O₆SnSr₂V (space group P2₁/c, No. 14) by r²SCAN+U shifted to the HSE06 gap -> refractive index at 589 nm (nearly perpendicular to the ab plane) 2.10, refractive index at 589 nm (along b) 2.13, refractive index at 589 nm (at 6° from a) 2.16
N₂W (space group P6₄22, No. 181) by r²SCAN shifted to the HSE06 gap -> refractive index at 589 nm (across c) 3.76, refractive index at 589 nm (along c) 4.01
K₂S₆Tb₂Zr (space group C2/m, No. 12) by r²SCAN+rVV10 shifted to the HSE06 gap -> refractive index at 589 nm (perpendicular to the ab plane) 2.24, refractive index at 589 nm (along a) 2.48, refractive index at 589 nm (along b) 2.49
C2H8N5O3P (space group P21/c) by r²SCAN+rVV10 shifted to the HSE06 gap -> refractive index at 589 nm (at 40° from c) 1.48, refractive index at 589 nm (along b) 1.71, refractive index at 589 nm (at 45° from a) 1.75
C₂N₄OY₂ (space group C2/c, No. 15) by r²SCAN shifted to the HSE06 gap -> refractive index at 589 nm (at 30° from a) 1.91, refractive index at 589 nm (along b) 2.11, refractive index at 589 nm (at 44° from c) 2.34
BaO₁₁Ti₅ (space group P2₁/c, No. 14) by r²SCAN shifted to the HSE06 gap -> refractive index at 589 nm (at 13° from c) 2.27, refractive index at 589 nm (along b) 2.32, refractive index at 589 nm (at 53° from a) 2.34
Br₃FPb₂ (space group C2/m, No. 12) by r²SCAN+rVV10 shifted to the HSE06 gap -> refractive index at 589 nm (along b) 2.23, refractive index at 589 nm (at 13° from c) 2.24, refractive index at 589 nm (at 39° from a) 2.25
N₄Th₂Ti (space group Cmce, No. 64) by r²SCAN shifted to the HSE06 gap -> refractive index at 589 nm (along a) 3.38, refractive index at 589 nm (along b) 3.29, refractive index at 589 nm (along c) 3.39
AgBi₂ClS₃ (space group P2₁/m, No. 11) by r²SCAN shifted to the HSE06 gap -> refractive index at 589 nm (at 45° from a) 3.42, refractive index at 589 nm (along b) 3.84, refractive index at 589 nm (at 32° from c) 4.08
C₁₀H₈Br₄CdN₂ (space group P2₁/c, No. 14) by r²SCAN+rVV10 shifted to the HSE06 gap -> refractive index at 589 nm (at 26° from a) 1.69, refractive index at 589 nm (along b) 1.96, refractive index at 589 nm (at 26° from c) 2.03
Cl₄Cs₂S₂U (space group C2/m, No. 12) by r²SCAN shifted to the HSE06 gap + SOC -> refractive index at 589 nm (at 32° from c) 1.92, refractive index at 589 nm (along b) 1.93, refractive index at 589 nm (at 32° from a) 2.28
Br₆HgRb₂Tl₂ (space group C2/m, No. 12) by r²SCAN+rVV10 shifted to the HSE06 gap -> refractive index at 589 nm (at 33° from a) 2.01, refractive index at 589 nm (along b) 2.10, refractive index at 589 nm (at 54° from c) 2.12
calcite-type CO₃Sr by r²SCAN shifted to the HSE06 gap -> refractive index at 589 nm (across c) 1.65, refractive index at 589 nm (along c) 1.50 [experiment: CO3Sr (Pnma): refractive index 1.61 (at 589 nm); CO3Sr (aragonite type, Pnma): refractive index 1.62 (average over the principal directions)]
Na3Sc3PaSe8 (space group R-3m) by r²SCAN+rVV10 shifted to the HSE06 gap -> refractive index at 589 nm (across c) 2.43, refractive index at 589 nm (along c) 2.31
Li₃Se₈UY₃ (space group R3̄m, No. 166) by r²SCAN+rVV10 shifted to the HSE06 gap -> refractive index at 589 nm (across c) 2.61, refractive index at 589 nm (along c) 2.42
F₃Fr₂Li (space group C2/m, No. 12) by r²SCAN shifted to the HSE06 gap -> refractive index at 589 nm (nearly perpendicular to the ab plane) 1.57, refractive index at 589 nm (along b) 1.58, refractive index at 589 nm (at 4° from a) 1.58
GeSe₄Sn₃ (space group Pmn2₁, No. 31) by r²SCAN+rVV10 shifted to the HSE06 gap -> refractive index at 589 nm (along a) 5.75, refractive index at 589 nm (along b) 4.86, refractive index at 589 nm (along c) 5.23
Rb₂(NH₃)₂C₂ (space group C2/m, No. 12) by r²SCAN shifted to the HSE06 gap -> refractive index at 589 nm (along b) 1.64, refractive index at 589 nm (at 12° from a) 1.69, refractive index at 589 nm (at 22° from c) 1.74
Ag₂F₈PdRu (space group P1̄, No. 2) by r²SCAN shifted to the HSE06 gap -> refractive index at 589 nm (at 42° from a) 1.88, refractive index at 589 nm (at 12° from c) 2.25, refractive index at 589 nm (at 43° from b) 2.33
C₆H₉Br₂IN₂ (space group P1̄, No. 2) by r²SCAN+rVV10 shifted to the HSE06 gap -> refractive index at 589 nm (at 23° from c) 1.84, refractive index at 589 nm (at 10° from a) 1.93, refractive index at 589 nm (at 19° from b) 2.48
Br₃IrTe₆ (space group R3̄c, No. 167) by r²SCAN shifted to the HSE06 gap + SOC -> refractive index at 589 nm (across c) 4.27, refractive index at 589 nm (along c) 4.95
Cd₂HgTe₃ (space group Cmc2₁, No. 36) by r²SCAN+rVV10 shifted to the HSE06 gap -> refractive index at 589 nm (along a) 3.12, refractive index at 589 nm (along b) 3.13, refractive index at 589 nm (along c) 3.15
KNO3 phase IV (space group Pnma) by r²SCAN shifted to the HSE06 gap -> refractive index at 589 nm (along a) 1.50, refractive index at 589 nm (along b) 1.68, refractive index at 589 nm (along c) 1.60 [experiment: refractive index 1.335 (at 589 nm, lower of two listed indices)]
Br₅LaLiRb (space group C2/c, No. 15) by r²SCAN+rVV10 shifted to the HSE06 gap -> refractive index at 589 nm (along c) 1.73, refractive index at 589 nm (perpendicular to the bc plane) 1.75, refractive index at 589 nm (along b) 1.76